HfZrSnSe6 (P312), free-standing 2D crystal, number of layers: 1 by PET-OMat-S+D3(BJ) (machine-learned potential) -> cleavage energy Ecl 0.39 J m-2
carbon (R-3m), free-standing 2D crystal, 4-layer by vdW-DF-C09 -> cleavage energy Ecl 0.59 J m-2
orthorhombic germanium monoselenide, free-standing 2D crystal, number of layers: 1 by rev-vdW-DF2 -> cleavage energy Ecl 0.48 J m-2
In2SeS (Cm), free-standing 2D crystal, 3-layer by r²SCAN+D3(BJ) -> cleavage energy Ecl 0.44 J m-2
monoclinic molybdenum(IV) telluride, free-standing 2D crystal, 2-layer by PBE+D3(BJ) -> cleavage energy Ecl 0.61 J m-2
ZrSeTe (P3m1), free-standing 2D crystal, 2-layer by LDA -> cleavage energy Ecl 0.26 J m-2
MoReSe4 (Cm), free-standing 2D crystal, number of layers: 1 by PBE+D3(BJ) -> cleavage energy Ecl 0.58 J m-2
Bi2Sb2SeTe5 (C2/m), sheet, 1 layer by PBE+D3(BJ) -> cleavage energy Ecl 0.43 J m-2
NbOI2 (C2), sheet, 2 layers by r²SCAN+rVV10 -> cleavage energy Ecl 0.26 J m-2
InGaSe2 (P6_3mc), free-standing 2D crystal, number of layers: 1 by SevenNet-l3i5+D3(BJ) (machine-learned potential) -> cleavage energy Ecl 0.29 J m-2
bismuth(III) telluride (R-3m), free-standing 2D crystal, number of layers: 1 by SevenNet-0+D3(BJ) (machine-learned potential) -> cleavage energy Ecl 0.42 J m-2
Mo2S3Se (P2/m), free-standing 2D crystal, number of layers: 1 by MACE-MPA-0+D3(BJ) (machine-learned potential) -> cleavage energy Ecl 0.54 J m-2
HfSSe (P-3m1), sheet, 2 layers by SevenNet-l3i5+D3(BJ) (machine-learned potential) -> cleavage energy Ecl 0.43 J m-2
1T-PtSe2 (P-3m1), sheet, 3 layers by r²SCAN+D3(BJ) -> cleavage energy Ecl 0.45 J m-2
GeSb2SeTe3 (R3m), free-standing 2D crystal, number of layers: 1 by LDA -> cleavage energy Ecl 0.37 J m-2
3R-molybdenum(IV) sulfide (R3m), free-standing 2D crystal, 3-layer by PET-OMAD-S+D3(BJ) (machine-learned potential) -> cleavage energy Ecl 0.93 J m-2
1T-tin(IV) selenide, free-standing 2D crystal, number of layers: 1 by PBE+D3 -> cleavage energy Ecl 0.31 J m-2
antimony tritelluride (Pnma), free-standing 2D crystal, number of layers: 1 by PBE+D3(BJ) -> cleavage energy Ecl 0.45 J m-2
rhombohedral Bi2Se3 (R-3m), sheet, 1 layer by PET-OMat-S+D3(BJ) (machine-learned potential) -> cleavage energy Ecl 0.36 J m-2
AuAsP2Se7 (C2), free-standing 2D crystal, 2-layer by PBE+D3(BJ) -> cleavage energy Ecl 0.37 J m-2
TiPBr (P3m1), free-standing 2D crystal, number of layers: 1 by rVV10 -> cleavage energy Ecl 0.40 J m-2
ZrSnS4 (P2/m), free-standing 2D crystal, number of layers: 1 by r²SCAN+D3(BJ) -> cleavage energy Ecl 0.30 J m-2
Sb2Se3 (Pnma), sheet, 1 layer by PET-MAD-S 1.6+D3(BJ) (machine-learned potential) -> cleavage energy Ecl 0.44 J m-2
diarsenic trisulfide (P-1), free-standing 2D crystal, 2-layer by PBE+D3(BJ) -> cleavage energy Ecl 0.35 J m-2